We ran LDA on Ta2W2Mo2As5P [#8] and found that its volume of the unit cell is 379.5 Å³, its number of formula units Z is 2 and its volume per atom is 15.81 Å³.

When Cs3FeI3Br2F [#7] is calculated with r2SCAN+U, the unit cell volume is 810.0 Å³, the number of formula units Z is 2 and the volume per atom is 40.50 Å³.

We ran r2SCAN+rVV10 on K2MgInCl6 [#166] and found that its conventional cell volume (hexagonal axes) is 1767 Å³, its number of atoms in the cell is 60 and its volume per atom is 29.45 Å³.

We ran r²SCAN on Pd2In [#194] and found that its conventional cell volume (6 atoms) is 100.4 Å³ and its volume per atom is 16.73 Å³.

We ran r²SCAN on Cr2F7 [#74] and found that its cell volume (36 atoms) is 481.0 Å³.

When Cd2SnSiAs4 [#5] is calculated with PET-OMAD-S (machine-learned potential), the volume of the unit cell is 412.9 Å³ and the number of formula units Z is 2.

We ran r²SCAN on Rb3CuC4 [#139] and found that its conventional cell volume (16 atoms) is 472.8 Å³.

We ran r²SCAN on Ga2TeSe2 [#109] and found that its conventional cell volume (Z = 4) is 583.4 Å³.

When Zn3S2Cl2 [#47] is calculated with r²SCAN, the cell volume V is 325.6 Å³ and the number of atoms in the cell is 14.

We ran HSE06+D3 on SiSe2 [#14] and found that its unit cell volume (Z = 4) is 332.6 Å³.

When NbNi2Al [#123] is calculated with HSE06, the unit cell volume is 51.11 Å³, the number of atoms in the cell is 4 and the volume per atom is 12.78 Å³.

When Au3Ag3Sn2 [Pm] is calculated with PBEsol, the unit cell volume (Z = 1) is 148.5 Å³.

We ran r²SCAN on L12-ordered Fe3Pt and found that its volume of the conventional unit cell (Z = 1) is 52.62 Å³ and its volume per atom is 13.16 Å³.

We ran r²SCAN on KBaZrSbO6 [#123] and found that its conventional cell volume is 275.6 Å³, its number of formula units Z is 2 and its volume per atom is 13.78 Å³.

When RbCdIrCl6 [#149] is calculated with HSE06, the volume of the conventional unit cell is 273.1 Å³ and the number of atoms in the cell is 9.

We ran r²SCAN on Mn7GaN2 [#225] and found that its unit-cell volume (40 atoms) is 493.2 Å³.

We ran PBE on La3Rh3Sn2Sb [#38] and found that its volume of the conventional unit cell is 423.9 Å³ and its number of atoms in the cell is 18.

We ran WC on NaCdClBr2 [#11] and found that its volume of the conventional unit cell (10 atoms) is 283.2 Å³.

We ran PBE on TaNbW12 [#65] and found that its volume of the conventional unit cell is 459.1 Å³ and its number of formula units Z is 2.

When FrLi2Bi [#59] is calculated with r2SCAN+rVV10, the unit cell volume is 270.2 Å³ and the number of atoms in the cell is 8.

When Mg7La [#123] is calculated with r²SCAN, the cell volume (8 atoms) is 200.4 Å³ and the volume per atom is 25.05 Å³.

We ran r²SCAN on YNiSi [#129] and found that its unit cell volume is 106.1 Å³ and its number of atoms in the cell is 6.

We ran r2SCAN+U on K2Co(HPO3)2·2H2O [#12] and found that its cell volume is 440.8 Å³ and its number of formula units Z is 2.

When TaFeIr2 [#119] is calculated with PBEsol (remark: not the ground state), the cell volume V (8 atoms) is 111.0 Å³.

We ran SevenNet-0 (machine-learned potential) on RuCoPtIr [#99] and found that its cell volume is 56.79 Å³ and its number of formula units Z is 1.

We ran PBEsol on In4Se3S2 [#12] and found that its volume of the unit cell is 433.4 Å³ and its number of formula units Z is 2.

When TlPb6BiNiSi6O21 [#2] is calculated with r²SCAN, the unit cell volume (Z = 2) is 1076 Å³ and the volume per atom is 14.94 Å³.

When FeCo3Ni3 [R3] is calculated with r²SCAN, the unit cell volume (hexagonal axes) is 226.0 Å³ and the number of formula units Z is 3.

We ran SOGGA on TiZr3 [#25] and found that its unit-cell volume is 83.90 Å³ and its number of atoms in the cell is 4.

When trigonal LiNbO3 is calculated with vdW-DF-C09, the cell volume V (hexagonal axes, 30 atoms) is 317.7 Å³ and the volume per atom is 10.59 Å³.

When CeRu3Si2 [#191] is calculated with r²SCAN, the cell volume (6 atoms) is 96.84 Å³.

We ran r2SCAN+U+rVV10 on CoMoF7 [P21/m] and found that its volume of the unit cell is 263.0 Å³ and its number of atoms in the cell is 18.